Interstitial H in LaMgGa [P-62m] was studied in DFT (r2SCAN), where its binding energy of one added H atom equals 0.37 eV, its volume that one added H atom takes up equals 2.1 Å³ and its change of the cell's net moment with one H atom added equals 0.00 μB.
Interstitial H in Hf12TiN7 [R-3] was studied in DFT (r2SCAN), where its binding energy of one added H atom equals 0.56 eV, its volume that one added H atom takes up equals 1.8 Å³ and its change of the cell's net moment with one H atom added equals 0.00 μB.